Calculated properties

compound  symmetry  method  remark  result  lab value
In<sub>2</sub>Pt<sub>3</sub>Si  Cmcm  r2SCAN meta-GGA  -  energy above the hull (EAH) 0.0 meV atom⁻¹; atomisation energy per atom 5.12 eV/atom; D(E<sub>F</sub>) 0.29 per eV per atom; γ<sub>bare</sub> 4.14 mJ/(mol K²); crystal density 12.74 g/cc; DFT+SOC formation energy -0.669 eV/atom  -
X1-lutetium oxyorthosilicate (Lu2SiO5)  -  r2SCAN meta-GGA  -  lattice vibrational entropy at 50 K 11.2 J/(mol K); lattice vibrational entropy at 100 K 40.0 J/(mol K); lattice vibrational entropy at 200 K 100.0 J/(mol K); lattice vibrational entropy at 298 K 151.2 J/(mol K); lattice vibrational entropy at 600 K 265.6 J/(mol K); lattice vibrational entropy at 1000 K 361.6 J/(mol K)  -
83.5In<sub>2</sub>O<sub>3</sub>–16.5MgO glass (mol%)  -  r2SCAN+rVV10  a learned potential made the glass  vibrational contribution to the entropy at room temperature 2.66 k_B per atom; zero-point energy per atom 60.3 meV atom⁻¹  -
Al<sub>6</sub>Rh<sub>5</sub>Fe  Immm  PBEsol+DMFT at 600 K with a fixed double counting  -  magnetic-ion contribution to the states at the poorer edge of the DMFT gap (0 if there is no gap or a wide band sets it) 0.00 %; electronic heat capacity coefficient by DMFT 5.34 mJ/(mol K²)  -
Ir<sub>2</sub>Ni<sub>4</sub>Co<sub>3</sub>  C2/m  r2SCAN meta-GGA  -  energy above the hull (EAH) 28 meV atom⁻¹; atomisation energy per atom 5.22 eV/atom; D(E<sub>F</sub>) 0.76 per eV per atom; γ<sub>bare</sub> 16.11 mJ/(mol K²); crystal density 12.62 g/cc; DFT+SOC formation energy 0.003 eV/atom  -
Y4RuIn  F-43m  r2SCAN meta-GGA  -  energy above the hull (EAH) 6 meV atom⁻¹; atomisation energy per atom 4.63 eV/atom; D(E<sub>F</sub>) 0.74 per eV per atom; γ<sub>bare</sub> 10.50 mJ/(mol K²); crystal density 5.97 g/cc  -
ringwoodite (magnesium orthosilicate) (Mg2SiO4)  -  r2SCAN, harmonic  -  upper-to-lower edge frequency ratio of the lowest phonon band gap (r2SCAN, 1 if no gap) 1.26; zero-point energy (ZPE) calculated with r2SCAN 89.4 meV atom⁻¹; vibrational entropy S<sub>vib</sub> at 298 K (r2SCAN) 81.9 J/(mol K)  standard entropy 82.7 J/(mol K) (ringwoodite, 298 K, calorimetry)
Cd<sub>2</sub>MgLa  Fm-3m  r2SCAN meta-GGA  -  energy above the hull (EAH) 0.0 meV atom⁻¹; atomisation energy per atom 2.32 eV/atom; D(E<sub>F</sub>) 0.40 per eV per atom; γ<sub>bare</sub> 3.76 mJ/(mol K²); crystal density 6.30 g/cc  -